With GGA-PBEsol, we obtain for manganese monotelluride in Fm-3m, #225 a unit cell volume of 174.6 Å³ and a number of formula units Z of 4.